MgFe4Sn6 intermetallic (I-42m)
functional: PBEsol+DMFT
coefficient of the T-linear term in the electronic heat capacity: 150.0 mJ/(mol K²)